First-principles data

orthorhombic Cl4Cs2Mg [#62] by r²SCAN+rVV10 => principal component of the electric field gradient at the magnesium site 0.29 ×10²¹ V/m², quadrupole asymmetry parameter for magnesium 0.72, magnitude of the Mg quadrupole coupling constant 1.41 MHz, highest nuclear quadrupole resonance frequency of magnesium 0.392 MHz